Simulation summary

1. Ca3La2MgTa2O12 (P1): r2SCAN average volume per atom 13.0 Å³/atom
2. TiWCu intermetallic (P4/nmm), +2.4% biaxial strain parallel to (110): r2SCAN average volume per atom 15.0 Å³/atom
3. Mn₂InTaO₆ (manganese indium tantalum oxide) (R3): PET-OMat-S (machine-learned potential) average volume per atom 12.3 Å³/atom
4. V3W5Cu2 (P4/mmm): r2SCAN average volume per atom 14.3 Å³/atom